SevenNet-0 (machine-learned potential) gives Hf2AlKO6 (No. 38) a cell volume (20 atoms) of 282.2 Å³.
r²SCAN predicts that Ni3V3Ta6C2 (No. 44) has a cell volume of 755.4 Å³, a number of formula units Z of 4 and a volume per atom of 13.49 Å³.
r²SCAN predicts that Zn3Mg4O7 (No. 12) has a cell volume of 265.4 Å³ and a number of atoms in the cell of 28.
MACE-MPA-0 (machine-learned potential) gives Ga3AlN4 (Pmc21) a cell volume (16 atoms) of 183.1 Å³.
r²SCAN predicts that Sc2PTe (No. 166) has a cell volume (hexagonal axes, Z = 3) of 262.9 Å³ and a volume per atom of 21.91 Å³.
r²SCAN gives CSiO4 (No. 187) a cell volume of 159.0 Å³, a number of formula units Z of 2 and a volume per atom of 13.25 Å³.
r²SCAN gives Fe3Mg2As (No. 166) a cell volume (hexagonal axes, Z = 3) of 261.7 Å³ and a volume per atom of 14.54 Å³.
PBEsol predicts that TaPb2ScO6 (No. 38) has a cell volume of 272.0 Å³ and a number of atoms in the cell of 20.
HSE06 predicts that CuPo (No. 216) has a cell volume (Z = 4) of 222.9 Å³ and a volume per atom of 27.86 Å³.
MS2 gives Pb2SnZnTe4 (Pm) a cell volume (8 atoms) of 290.9 Å³ and a volume per atom of 36.36 Å³.
r²SCAN predicts that Ru2OsFeK4O12 (No. 160) has a cell volume (hexagonal axes) of 715.2 Å³, a number of atoms in the cell of 60 and a volume per atom of 11.92 Å³.
r²SCAN gives Ru4TiHf3 (No. 229) a cell volume of 260.5 Å³ and a number of formula units Z of 2.
r²SCAN gives Zn3MgO4 (No. 121) a cell volume of 188.8 Å³ and a number of formula units Z of 2.
EAM (force field) gives Fe2Pd3Pt3 (Fmmm) (remark: not the ground state) a cell volume (32 atoms) of 442.8 Å³ and a volume per atom of 13.84 Å³.
PBEsol gives Al3GaN3P (No. 8) a cell volume (Z = 2) of 205.8 Å³ and a volume per atom of 12.86 Å³.
HSEsol predicts that Ag8Hg3MnGe4O16 (Imm2) has a cell volume (64 atoms) of 930.6 Å³.
PBEsol gives NaClF (I4/mmm) a cell volume (Z = 4) of 204.4 Å³.
revPBE gives cubic barium titanium oxide (No. 221) a cell volume (5 atoms) of 66.29 Å³.
r2SCAN+rVV10 gives CdPbOF2 (No. 63) a cell volume (Z = 4) of 308.4 Å³.
PBEsol predicts that Sc3LuCS3 (No. 38) has a cell volume of 264.1 Å³, a number of atoms in the cell of 16 and a volume per atom of 16.51 Å³.
optB88-vdW gives Ga4Ge2SeS (I-4) a cell volume of 393.3 Å³ and a number of formula units Z of 2.
r²SCAN gives NiPrSb (No. 194) a cell volume (6 atoms) of 138.7 Å³.
HSE06 predicts that InCs2Br4Cl (No. 107) has a cell volume of 678.4 Å³, a number of atoms in the cell of 16 and a volume per atom of 42.40 Å³.
OFR2 gives Nb2ScSi2 (No. 127) a cell volume (Z = 2) of 162.2 Å³.
r2SCAN+U gives Fe3BO6 (No. 62) a cell volume of 384.8 Å³ and a number of atoms in the cell of 40.
SevenNet-l3i5 (machine-learned potential) gives BaPtAuBiSb (P21/m) a cell volume (10 atoms) of 272.8 Å³.
MACE-MPA-0 (machine-learned potential) gives VNbCr2O8 (No. 10) a cell volume of 129.6 Å³, a number of formula units Z of 1 and a volume per atom of 10.80 Å³.
vdW-DF3-opt2 gives AlHg2AgSe4 (No. 121) a cell volume (16 atoms) of 430.3 Å³.
PBEsol predicts that Cs4ZnP2 (R-3m) has a cell volume (hexagonal axes) of 859.6 Å³, a number of formula units Z of 3 and a volume per atom of 40.93 Å³.
PBE predicts that Sn2InHfBa (No. 65) has a cell volume of 609.3 Å³, a number of formula units Z of 4 and a volume per atom of 30.46 Å³.
PBEsol predicts that Heusler Pd2MnGe has a cell volume of 229.3 Å³ and a number of atoms in the cell of 16.
r2SCAN+U gives V3LaO6 (No. 12) a cell volume (Z = 4) of 474.4 Å³.